## Mn₂P₃ (space group Pcca, #54), double counting: fixed, kelvin: 600
PBEsol+DMFT at 600 K with a fixed double counting results
magnetic-ion share of the DMFT DOS at the gap edge where that share is smaller (0 if gapless or if a wide band sets the gap): 0.0 %

## CuMnF₄ (space group P2₁, #4), double counting: following, kelvin: 600
PBEsol+DMFT at 600 K results
magnetic-ion share of the DMFT DOS at the gap edge where that share is smaller (0 if gapless or if a wide band sets the gap): 48 %

## BeMnF₄ (space group I4₁/amd, #141), double counting: following, kelvin: 300
PBEsol+DMFT at 300 K results
magnetic-ion share of the DMFT DOS at the gap edge where that share is smaller (0 if gapless or if a wide band sets the gap): 0.0 %

## hexagonal MnCoGe (space group P63/mmc), double counting: fixed, kelvin: 600
PBEsol+DMFT at 600 K with a fixed double counting results
magnetic-ion share of the DMFT DOS at the gap edge where that share is smaller (0 if gapless or if a wide band sets the gap): 0.0 %

## MnB₂O₄ (space group Pbcn, #60), double counting: following, kelvin: 600
PBEsol+DMFT at 600 K results
magnetic-ion share of the DMFT DOS at the gap edge where that share is smaller (0 if gapless or if a wide band sets the gap): 14 %
mean persistent Mn moment (DMFT): 4.9 μB

## CsCl-type MnZn, double counting: following, kelvin: 600
PBEsol+DMFT at 600 K results
magnetic-ion share of the DMFT DOS at the gap edge where that share is smaller (0 if gapless or if a wide band sets the gap): 0.0 %

## Sr2TiReO6 (space group P4/m), double counting: following, kelvin: 600
PBEsol+DMFT at 600 K results
magnetic-ion share of the DMFT DOS at the gap edge where that share is smaller (0 if gapless or if a wide band sets the gap): 0.0 %

## rhombohedral LaCrO₃, double counting: following, kelvin: 600
PBEsol+DMFT at 600 K results
magnetic-ion share of the DMFT DOS at the gap edge where that share is smaller (0 if gapless or if a wide band sets the gap): 77 %

## Mn₉Be₅Si₁₃ (space group I4mm, #107)
PBEsol+DMFT at 600 K with a fixed double counting results
magnetic-ion share of the DMFT DOS at the gap edge where that share is smaller (0 if gapless or if a wide band sets the gap): 0.0 %
mean persistent Mn moment (DMFT): 0.2 μB

## BaRuO₃ (space group P6₃/mmc, #194), double counting: following, kelvin: 600
PBEsol+DMFT at 600 K results
magnetic-ion share of the DMFT DOS at the gap edge where that share is smaller (0 if gapless or if a wide band sets the gap): 0.0 %

## Mn₃Zn₂ (space group I4/mmm, #139), double counting: fixed, kelvin: 600
PBEsol+DMFT at 600 K with a fixed double counting results
magnetic-ion share of the DMFT DOS at the gap edge where that share is smaller (0 if gapless or if a wide band sets the gap): 0.0 %

## Mn₃Rh₄As (space group R3̄m, #166), double counting: fixed, kelvin: 600
PBEsol+DMFT at 600 K with a fixed double counting results
magnetic-ion share of the DMFT DOS at the gap edge where that share is smaller (0 if gapless or if a wide band sets the gap): 0.0 %
mean persistent Mn moment (DMFT): 3.9 μB

## ZrVCrIn (space group F-43m), double counting: fixed, kelvin: 600
PBEsol+DMFT at 600 K with a fixed double counting results
magnetic-ion share of the DMFT DOS at the gap edge where that share is smaller (0 if gapless or if a wide band sets the gap): 0.0 %

## Li₂CoO₃ (space group C2/m, #12), u: 12.0, double counting: following, kelvin: 600
PBEsol+DMFT at 600 K with U = 12 eV results
magnetic-ion share of the DMFT DOS at the gap edge where that share is smaller (0 if gapless or if a wide band sets the gap): 75 %

## Li₄NiSbO₆ (space group C2, #5), double counting: following, kelvin: 600
PBEsol+DMFT at 600 K with no U on the anions results
magnetic-ion share of the DMFT DOS at the gap edge where that share is smaller (0 if gapless or if a wide band sets the gap): 0.0 %

## ThFeCo₂Ni₂ (space group Cmmm, #65), double counting: fixed, kelvin: 600
PBEsol+DMFT at 600 K with a fixed double counting results
magnetic-ion share of the DMFT DOS at the gap edge where that share is smaller (0 if gapless or if a wide band sets the gap): 0.0 %